DFT results

| Compound | Symmetry | Case | Theory | Electronic heat capacity coefficient γ [mJ/(mol K²)] |
|---|---|---|---|---|
| InV2N | P63/mmc | - | PBEsol+DMFT | 9.240 |
| MoTiS2Te2 | P-6m2 | in the ZrMoS2Te2 lattice | PBEsol+DMFT | 8.838 |
| Co4RhTi | F-43m | - | PBEsol+DMFT | 78.42 |
| Ni3Co3Fe2 | P-1 | - | PBEsol+DMFT | 114.56 |
| MoZr3 | P4/nmm | - | PBEsol+DMFT | 15.220 |
| BaNiS3 | P63/mmc | - | PBEsol+DMFT | 2.860 |
| PtIrTi | P63/mmc | - | PBEsol+DMFT | 4.569 |
| NiPrON | Pmmm | - | PBEsol+DMFT | 5.748 |
| TiW2 | I4/mmm | - | PBEsol+DMFT | 7.401 |
| CoIr2Zr4 | R-3m | under 16 GPa pressure | PBEsol+DMFT | 20.349 |
| Ti2TaSn | P4/mmm | (110) surface, 4.8 Å film | PBEsol+DMFT | 18.440 |
| V6Ga2C | I4/mmm | (101) surface, 13.2 Å film | PBEsol+DMFT | 22.356 |